According to GGA-PBEsol, trigonal ordered InSi0.5Ge0.5O3 in P31m has a static dielectric constant of 8.8.